MnP-type NiSi (Pnma), -1% uniaxial strain along [001] | DFT-PBEsol | D(E) averaged from about 0.2 eV below to about 0.2 eV above EF 0.245 states/eV per atom | energy relative to the unstrained structure 0.514 meV/atom | applied uniaxial stress (σ > 0 for tension) -1.463 GPa
Ni1 P2 W1 (No. 194) | BEEF-vdW (remark: doubtful: it includes the strain energy of another functional's geometry) | formation energy from the elements -0.43 eV per atom
C4H6HgN8S2 (P21/c) | r²SCAN+rVV10 | ΔE_hull 309 meV/atom | cohesive energy of the solid 4.18 eV per atom | ρ 2.95 g/cm³ | formation energy E_f calculated with spin–orbit coupling (SOC) 0.116 eV per atom
Al1 Ru3 Sc4 (No. 166) | DFT-r2SCAN | average volume per atom 16.9 Å³ per atom
Mg2CdO3 (P-3m1) | DFT-r2SCAN | dimensionless Fröhlich coupling strength for electrons 1.48 | polaron binding energy E_pol (electron) 111 meV | electron polaron effective mass 0.43 m_0 | mean longitudinal optical phonon energy 73 meV
Ba2LaTaO6 (R-3) | DFT-r2SCAN | ΔE_hull 0.0 meV/atom | cohesive energy of the solid 6.68 eV per atom | ρ 7.08 g/cm³ | formation energy E_f calculated with spin–orbit coupling (SOC) -3.375 eV per atom
Cs1 K1 Pt1 S2 (No. 44) | r²SCAN+rVV10 shifted to the HSE06 gap | index of refraction along a at a wavelength of 589 nm 2.78 | index of refraction along b at a wavelength of 589 nm 2.37 | refractive index along the c axis at 589 nm 2.09
Ni7 Si8 (No. 10) | DFT-r2SCAN | ⟨q_Bader⟩(Ni) -0.53 e | ⟨q_Bader⟩(Si) 0.46 e
Al4 Mg8 Sr1 (No. 139) | DFT-r2SCAN | spectral width of the indefinite-permittivity range 0.00 eV | average interband contribution to Im(ε) in the 800–2500 nm range 65
Nb1 P2 S6 (No. 1) | r²SCAN+rVV10 and HSE06 (remark: signs depend on the cell's orientation) | piezoelectric coefficient e31 0.00 C/m² | piezoelectric coefficient e32 0.01 C/m² | piezoelectric coefficient e33 0.01 C/m² | piezoelectric coefficient e34 0.02 C/m² | piezoelectric coefficient e35 0.00 C/m² | piezoelectric coefficient e36 -0.08 C/m²
CrNbO4 (I41md) | DFT-r2SCAN | tensile strain at maximum stress 16 % | c-axis ideal tensile strength σ_ideal 26.4 GPa
O8 Sc1 V2 Y1 (No. 119) | DFT-r2SCAN | minimum V–O interatomic distance 1.70 Å | minimum Sc–O interatomic distance 2.20 Å | minimum Y–O interatomic distance 2.25 Å